formula	space group	system	theory	remark	ΔHf (EF = E_VBM + Eg/2) [eV]
PtIn6Ge2O9	Fm-3m	europium at the indium position, in the growth that favours it most	r2SCAN with HSE06 band edges	-	1.51
CaMg2Bi2	P-3m1	lithium at the calcium position, in the growth that favours it most	r2SCAN+rVV10 with HSE06 band edges	-	-0.11
ordered AgInTe1.5S0.5	C2	nitrogen at the sulfur position, in the growth that favours it most	r2SCAN+rVV10 with HSE06 band edges	-	2.94
KNa2O(OH)	I4mm	vacant hydrogen site, in the growth that favours it most	r2SCAN with HSE06 band edges	further charges may be stable	0.14
hexagonal lanthanum sesquioxide	P-3m1	silver at the lanthanum position, in the growth that favours it most	r2SCAN with HSE06 band edges	further charges may be stable	0.52
AgAuCl4	C2/c	Cl vacancy, site 8f at 0.14 0.32 0.65, in equilibrium with the phases into which the crystal would decompose	r2SCAN+rVV10 with HSE06 band edges	-	1.15
ordered Ga0.8Al0.2Sb	R3m	antimony-on-aluminum antisite, in the growth that favours it most	r2SCAN+rVV10 with HSE06 band edges	further charges may be stable	1.45
Ca6SnO8	Fm-3m	tin-on-calcium antisite, in the growth that favours it most	r2SCAN with HSE06 band edges	further charges may be stable	0.16